compound; space group; case; experimental value; theory; remark; result
rhombohedral Mg2HgZn2O5; #160; under 6 GPa pressure; -; DFT (PBEsol); doubtful: the gap is so narrow that the bands may be crossed or inverted; theoretical smallest direct gap 0.021 eV
YCu3Si2; C2/m; -; -; r2SCAN meta-GGA; -; "reflectance (450 nm) 42 %; reflectance (550 nm) 43 %; reflectance (633 nm) 45 %; reflectance (650 nm) 47 %"
cubic ScFeRh2; #225; -; -; r2SCAN meta-GGA; -; "electrons per atom (filled shells, Sc 3d) 1.9; band centre from the Fermi level (filled shells, Sc 3d) -3.13 eV; electrons per atom (filled shells, Fe 3d) 6.3; band centre from the Fermi level (filled shells, Fe 3d) -4.34 eV; electrons per atom (filled shells, Rh 4d) 8.4; band centre from the Fermi level (filled shells, Rh 4d) -3.16 eV"
hexagonal ZrRu3B2; #191; -; -; r2SCAN meta-GGA; -; states at the Fermi level 0.79 per eV per atom
CeSeBr; P4/nmm; -; -; DFT (PBEsol); -; largest spin moment on one atom 0.894 μB
hexagonal ZnTe (zinc telluride); #181; -; "ZnTe (F-43m): refractive index 3.1 (single crystal, at 590 nm); ZnTe (zincblende, F-43m): refractive index 3.06 (single crystal, at 589 nm, 298 K)"; r2SCAN and r2SCAN+rVV10; -; "refractive indices for light polarised (across c) 3.166; refractive indices for light polarised (along c) 3.545"
orthorhombic BeGeN2; #33; hole trapped by its own lattice distortion; -; r2SCAN meta-GGA; no self-trapped carrier was found; trapping energy 0.00 eV
monoclinic Sr2Sb2O2Te3; #12; 121Sb Mössbauer parameters; -; r2SCAN+rVV10; -; "isomer shift against InSb (Sb) -5.10 mm/s; quadrupole coupling (Sb) 4.90 mm/s; field gradient Vzz (Sb) -11.2 ×10²¹ V/m²; field gradient's asymmetry (Sb) 0.33"